Calculated properties

[r²SCAN+rVV10] C7H6ClNO2 (P-1): distance to the next valence band = 0.01 eV
[r2SCAN] cesium gold bromide Cs3Au2Br (P4/mmm): distance to the next valence band = 0.56 eV
[r²SCAN+rVV10] C17H16BrNO (P21): distance to the next valence band = 0.04 eV
[r²SCAN+rVV10] MgZn2Br6·6H2O (Immm): distance to the next valence band = 0.00 eV
[r²SCAN+rVV10] francium aluminum selenide FrAlSe2 (C2/c): distance to the next valence band = 0.42 eV
[r2SCAN] lead tin fluoride Pb2SnF8 (C2/m): distance to the next valence band = 0.09 eV
[r2SCAN] lithium platinum oxide Li6Pt2O7 (P-1): distance to the next valence band = 0.12 eV
[r2SCAN] Y3K9Si12O32F2 (P-1): distance to the next valence band = 0.00 eV
[r2SCAN] silver scandium fluoride Ag3ScF6 (P6322): distance to the next valence band = 0.00 eV
[r2SCAN] RbScCr2O8 (C2/m): distance to the next valence band = 0.10 eV
[r2SCAN] PdK2BrF3 (Amm2): distance to the next valence band = 0.71 eV
[r2SCAN] rhabdophane-type YPO4: distance to the next valence band = 0.21 eV
[r2SCAN] lanthanum zirconium sulfide La2ZrS5 (Pnma): distance to the next valence band = 0.27 eV
[r²SCAN+rVV10] SO2Cl2 (Fdd2): distance to the next valence band = 0.00 eV
[r²SCAN+rVV10] N2O4IF5 (P-1): distance to the next valence band = 0.00 eV
[r2SCAN] K2Sn(BO3)2 (R-3m): distance to the next valence band = 0.28 eV
[r2SCAN] Zn2TeO3F2 (Pnma): distance to the next valence band = 0.00 eV
[r2SCAN] SrB2H8 (Pbcn): distance to the next valence band = 0.15 eV
[r²SCAN+rVV10] Ca2SnS4 (Ama2): distance to the next valence band = 0.00 eV
[r2SCAN] RbKB2H8 (R-3m): distance to the next valence band = 0.00 eV
[r²SCAN+rVV10] C13H14BrNO3S (P-1): distance to the next valence band = 0.00 eV
[r2SCAN] cesium lithium tantalum oxide CsLi6TaO6 (R-3m): distance to the next valence band = 0.12 eV
[r2SCAN] Na2Ba6Nb2O9(PO4)2 (P-3m1): distance to the next valence band = 0.02 eV
[r2SCAN] AcYO2S (P4mm): distance to the next valence band = 0.00 eV
[r²SCAN+rVV10] Tl2AsOF5 (I4mm): distance to the next valence band = 0.00 eV
[r2SCAN] calcium molybdenum nitride CaMoN2 (P63/mmc): distance to the next valence band = 0.56 eV
[r²SCAN+rVV10] LiN2H8B (Cc): distance to the next valence band = 0.00 eV
[r²SCAN+rVV10] magnesium zinc telluride MgZnTe2 (P-4m2): distance to the next valence band = 0.00 eV
[r2SCAN] lanthanum hafnium tantalum oxide LaHfTa3O11 (C2): distance to the next valence band = 0.00 eV
[r2SCAN] MgZrIrIn intermetallic (F-43m): distance to the next valence band = 0.00 eV
[r²SCAN+rVV10] Sr2BaGe3S9 (P-1): distance to the next valence band = 0.23 eV
[r²SCAN+rVV10] TlBiTe2 (R-3m): distance to the next valence band = 0.65 eV